DFT results

compound & space group & functional & result \\
\hline
Bi6O8F & R-3 & r²SCAN & wavelength of the dip in reflectivity 690 nm; R_min at the reflectivity dip 9 % \\
12H-Na2Ba6Mn2Ru2O17 & - & r2SCAN+U & average electron effective mass 6.30 m0 \\